- bismuthinite (Bi2S3) (Pnma): LAK unit-cell volume 561.0 Å³, number of formula units Z 4
- LiRhIn2 (Fm-3m): DFT (PBEsol) unit-cell volume (Z = 4) 265.5 Å³, volume per atom 16.59 Å³
- KScTi2O6 (Amm2): SevenNet-0 (machine-learned potential) unit-cell volume (Z = 2) 244.9 Å³
- FeBrCl2 (C2/c): r²SCAN+U+rVV10 unit-cell volume (16 atoms) 425.4 Å³
- LaCuZnSb2 (P3m1): hybrid DFT (HSE06) unit-cell volume (Z = 1) 128.5 Å³
- PtPdSi2 (Pm): PET-OMat-S (machine-learned potential) unit-cell volume (Z = 4) 243.4 Å³
- cubic double perovskite Rb2NaBiF6: DFT (r2SCAN) unit-cell volume 725.2 Å³, number of atoms in the cell 40, volume per atom 18.13 Å³
- Pd2Ge (P63/mmc): PET-OMat-S (machine-learned potential) unit-cell volume (Z = 2) 91.97 Å³
- Ti5In2Sb (I4/mcm): DFT (r2SCAN) unit-cell volume (Z = 4) 614.4 Å³
- Si (P4_32_12): DFT (r2SCAN) unit-cell volume 220.4 Å³, number of atoms in the cell 12, volume per atom 18.36 Å³
- Ca4Se3 (R-3m): rev-vdW-DF2 unit-cell volume (hexagonal axes) 596.0 Å³, number of atoms in the cell 21
- InGaN2 (R3m): GFN1-xTB (tight binding) unit-cell volume (hexagonal axes) 179.3 Å³, number of formula units Z 3
- ZrTi2Ag (P4/mmm): MS-B86bl unit-cell volume 74.74 Å³, number of formula units Z 1
- RuOF2 (P2_1/c): DFT (r2SCAN) unit-cell volume (16 atoms) 206.1 Å³
- Rb2InBr5 (P4/mmm): SOGGA11 unit-cell volume (Z = 1) 390.1 Å³
- CsAsP2Se7 (C2): r²SCAN+rVV10 unit-cell volume 641.1 Å³, number of atoms in the cell 22
- IrVO4 (P2_1): r²SCAN+rVV10 unit-cell volume (12 atoms) 119.3 Å³
- KSiBO4 (C2): DFT (r2SCAN) unit-cell volume 335.4 Å³, number of atoms in the cell 28
- SrCaP4 (C2): hybrid DFT (HSE06) unit-cell volume (12 atoms) 271.2 Å³
- NbN (P6_3mc): SevenNet-l3i5 (machine-learned potential) unit-cell volume 53.76 Å³, number of atoms in the cell 4
- Al4AsP3 (Cm): GFN1-xTB (tight binding) unit-cell volume 343.0 Å³, number of atoms in the cell 16, volume per atom 21.44 Å³
- K4NaLi3S2Se2 (Fmm2): DFT (r2SCAN) unit-cell volume 1157 Å³, number of formula units Z 4
- V3Si (P4/mmm): DFT (PBEsol) unit-cell volume (Z = 1) 51.08 Å³
- CaRh2P2 (I4/mmm): DFT (PBEsol) unit-cell volume 152.9 Å³, number of atoms in the cell 10
- KAs4O6Br (P6/mmm): DFT (PBE) unit-cell volume (12 atoms) 230.3 Å³, volume per atom 19.19 Å³
- Nb5Pb3 (Cmmm): PET-MAD-S 1.6 (machine-learned potential) unit-cell volume 326.6 Å³, number of atoms in the cell 16
- C12H13N3O3 (P-1): r²SCAN+rVV10 unit-cell volume 544.4 Å³, number of atoms in the cell 62, volume per atom 8.780 Å³
- Fe3Co4Ga (Im-3m): DFT (r2SCAN) unit-cell volume (Z = 2) 183.5 Å³
- FeNi4PdSb (P4/mmm): DFT (r2SCAN) unit-cell volume (7 atoms) 95.48 Å³
- RbAuS (P-6m2): SCAN+rVV10 unit-cell volume (Z = 1) 77.73 Å³
- C6H6BrClKNO3S (P2_1/c): r²SCAN+rVV10 unit-cell volume 1006 Å³, number of atoms in the cell 80
- half-Heusler LiCdAs: PBE+D3(BJ)+U unit-cell volume (12 atoms) 240.9 Å³